Formula  Symmetry  Functional  Polycrystalline longitudinal sound velocity [km/s]  Transverse acoustic velocity vT in polycrystalline form [km/s]  θD from elastic constants [K]
triclinic ordered Mo0.5W0.5O3  No. 2  DFT (r2SCAN)  4.083  2.661  367.4